Simulation summary

intermetallic InRuGa (space group Cmcm) by PBEsol+DMFT => largest lasting magnetic moment of any d shell in the paramagnetic regime 0.134 Bohr magnetons, largest instantaneous d-electron local moment 1.465 Bohr magnetons, quasiparticle mass enhancement 1.167
CaMnO2 (calcium manganese oxide) (space group P4/mmm) by PBEsol+DMFT (remark: not the ground state) => largest lasting magnetic moment of any d shell in the paramagnetic regime 4.457 Bohr magnetons, largest instantaneous d-electron local moment 4.523 Bohr magnetons
L12 Co3Ta (space group Pm-3m), strained +2.25% in shear between [001] and [110] by PBEsol+DMFT => largest lasting magnetic moment of any d shell in the paramagnetic regime 0.211 Bohr magnetons, largest instantaneous d-electron local moment 1.439 Bohr magnetons, quasiparticle mass enhancement 1.483
intermetallic Ti2NbCo6Ga3 (space group Immm) by PBEsol+DMFT => largest lasting magnetic moment of any d shell in the paramagnetic regime 0.458 Bohr magnetons, largest instantaneous d-electron local moment 1.693 Bohr magnetons, quasiparticle mass enhancement 1.853
intermetallic Hf3VCo4 (space group P4/mmm) by PBEsol+DMFT => largest lasting magnetic moment of any d shell in the paramagnetic regime 0.637 Bohr magnetons, largest instantaneous d-electron local moment 2.012 Bohr magnetons, quasiparticle mass enhancement 1.788
NiCuTe (nickel copper telluride) (space group F-43m), (110) face, 4.1 Å slab by PBEsol+DMFT => largest lasting magnetic moment of any d shell in the paramagnetic regime 0.283 Bohr magnetons, largest instantaneous d-electron local moment 0.955 Bohr magnetons, quasiparticle mass enhancement 1.709
L12 Pt3Mn by PBEsol+DMFT => largest lasting magnetic moment of any d shell in the paramagnetic regime 3.965 Bohr magnetons, largest instantaneous d-electron local moment 4.071 Bohr magnetons
hexagonal perovskite Ru2CaBa3O9, molybdenum-on-ruthenium substitution (Mo_Ru), 1/4 substitution by PBEsol+DMFT (remark: not the ground state) => largest lasting magnetic moment of any d shell in the paramagnetic regime 1.633 Bohr magnetons, largest instantaneous d-electron local moment 2.169 Bohr magnetons